First-principles data

Formula; Space group; Theory; Absorption of a small sphere in water (400 to 700 nm) [μm²/μm³]; Absorption of a small sphere in water (700 to 1350 nm) [μm²/μm³]
Pt12CuSn3; P4/mmm, tetragonal; r²SCAN; 11; 2.8